Computed values

Q: What does DFT (r2SCAN) give for CdCl2Cs2O6V2 in Cm (remark: signs depend on the cell's orientation)?
A: The linear electro-optic coefficient r51 is 2.30 pm/V, the linear electro-optic coefficient r13 is 2.28 pm/V, the linear electro-optic coefficient r33 is 1.64 pm/V, the linear electro-optic coefficient r21 is 1.16 pm/V, the linear electro-optic coefficient r42 is 0.99 pm/V and the linear electro-optic coefficient r62 is 0.98 pm/V.

Q: What does DFT (r2SCAN) give for B14Cl2Li10O25 in F23 (remark: signs depend on the cell's orientation)?
A: The linear electro-optic coefficient r41 is -0.39 pm/V.

Task: estimate the r2SCAN and r2SCAN+rVV10 result for AlGaMgSe2Te2 in P1 (remark: signs depend on the cell's orientation).
Answer: linear electro-optic coefficient r41 -4.00 pm/V, linear electro-optic coefficient r52 -3.87 pm/V, linear electro-optic coefficient r63 -3.42 pm/V, linear electro-optic coefficient r43 -1.72 pm/V, linear electro-optic coefficient r22 -1.48 pm/V and linear electro-optic coefficient r32 -1.27 pm/V

Q: What does r2SCAN and r2SCAN+rVV10 give for Br7STa3 in Cm (remark: signs depend on the cell's orientation)?
A: The linear electro-optic coefficient r23 is 0.87 pm/V, the linear electro-optic coefficient r53 is 0.76 pm/V, the linear electro-optic coefficient r62 is -0.12 pm/V and the linear electro-optic coefficient r21 is -0.05 pm/V.

Q: What does DFT (r2SCAN) give for Al2B2BaO7 in R32 (remark: signs depend on the cell's orientation)?
A: The linear electro-optic coefficient r11 is 1.13 pm/V and the linear electro-optic coefficient r41 is -0.53 pm/V.

Task: estimate the DFT (r2SCAN) result for NaAg(NO2)2 in Fdd2 (remark: signs depend on the cell's orientation).
Answer: linear electro-optic coefficient r23 5.73 pm/V, linear electro-optic coefficient r13 2.81 pm/V, linear electro-optic coefficient r42 1.97 pm/V, linear electro-optic coefficient r33 -1.09 pm/V and linear electro-optic coefficient r51 0.25 pm/V

Task: estimate the r2SCAN and r2SCAN+rVV10 result for MgGeF4 in C2 (remark: signs depend on the cell's orientation).
Answer: linear electro-optic coefficient r32 -0.32 pm/V and linear electro-optic coefficient r63 -0.15 pm/V

Task: estimate the DFT (r2SCAN) result for FeP4Si4 in P1 (remark: signs depend on the cell's orientation).
Answer: linear electro-optic coefficient r63 0.14 pm/V, linear electro-optic coefficient r52 0.12 pm/V, linear electro-optic coefficient r21 0.11 pm/V, linear electro-optic coefficient r43 0.10 pm/V, linear electro-optic coefficient r62 -0.02 pm/V and linear electro-optic coefficient r53 -0.01 pm/V

Q: What does r2SCAN and r2SCAN+rVV10 give for Ge2OF4 in Cc (remark: signs depend on the cell's orientation)?
A: The linear electro-optic coefficient r33 is 5.51 pm/V, the linear electro-optic coefficient r11 is 4.91 pm/V, the linear electro-optic coefficient r62 is 3.36 pm/V, the linear electro-optic coefficient r53 is 2.83 pm/V, the linear electro-optic coefficient r13 is -2.83 pm/V and the linear electro-optic coefficient r42 is 2.55 pm/V.

Task: estimate the DFT (r2SCAN) result for O7SeTeZn2 in P21 (remark: signs depend on the cell's orientation).
Answer: linear electro-optic coefficient r12 0.78 pm/V and linear electro-optic coefficient r63 -0.04 pm/V

Task: estimate the DFT (r2SCAN) result for Hg2INaO2 in P6222 (remark: signs depend on the cell's orientation).
Answer: linear electro-optic coefficient r41 -0.02 pm/V

Q: What does DFT (r2SCAN) give for OSeSrZn in Cmc21 (remark: signs depend on the cell's orientation)?
A: The linear electro-optic coefficient r33 is -1.46 pm/V, the linear electro-optic coefficient r23 is -0.90 pm/V, the linear electro-optic coefficient r51 is 0.70 pm/V, the linear electro-optic coefficient r13 is 0.64 pm/V and the linear electro-optic coefficient r42 is -0.59 pm/V.

Task: estimate the DFT (r2SCAN) result for SrNbAsO6 in P312 (remark: signs depend on the cell's orientation).
Answer: linear electro-optic coefficient r22 -4.96 pm/V and linear electro-optic coefficient r41 -0.48 pm/V

Task: estimate the DFT (r2SCAN) result for CdS3Zn2 in Cc (remark: signs depend on the cell's orientation).
Answer: linear electro-optic coefficient r42 1.33 pm/V, linear electro-optic coefficient r51 1.32 pm/V, linear electro-optic coefficient r53 -0.06 pm/V and linear electro-optic coefficient r31 0.01 pm/V

Q: What does DFT (r2SCAN) give for AgGaGeS4 in I-4 (remark: signs depend on the cell's orientation)?
A: The linear electro-optic coefficient r41 is 4.18 pm/V, the linear electro-optic coefficient r63 is 3.14 pm/V, the linear electro-optic coefficient r51 is -0.80 pm/V and the linear electro-optic coefficient r13 is -0.60 pm/V.

Q: What does r2SCAN and r2SCAN+rVV10 give for Ag3Se2TaTe2 in Cmm2 (remark: signs depend on the cell's orientation)?
A: The linear electro-optic coefficient r51 is 0.92 pm/V, the linear electro-optic coefficient r33 is -0.52 pm/V, the linear electro-optic coefficient r13 is 0.17 pm/V, the linear electro-optic coefficient r42 is 0.15 pm/V and the linear electro-optic coefficient r23 is -0.06 pm/V.